SrPdGa2 in R-3m was studied in DFT (r2SCAN), where its average Bader charge of Sr equals 1.37 e, its average Bader charge of Pd equals -1.01 e and its average Bader charge of Ga equals -0.18 e.